DFT results

r²SCAN+rVV10 predicts that orthorhombic LaGaO3(100) with an orthorhombic ZrGe2(001) overlayer has a shortest film–substrate distance of 1.96 Å and an interfacial dipole shift of 0.14 eV.
r²SCAN+rVV10 predicts that amorphous Sb0.11Te0.89 (remark: a learned potential made the glass) has a specific heat capacity in the harmonic approximation at 500 K of 0.195 kJ/(kg K) and a specific heat capacity in the harmonic approximation at 600 K of 0.195 kJ/(kg K).